Compound, Symmetry, Theory, Remark, Magnetic moment [μB/formula unit]
cubic CoZrF₆, -, r2SCAN, other calculations of this phase find no net moment, 3.00
Cr5P4, I4/m, r2SCAN, -, 0.00
Co3CdN, Pm-3m, revPBE, -, 3.44
tetragonal hafnium rhodium tin telluride (Hf₂Rh₂SnTe), P-4m2, r2SCAN, -, 0.00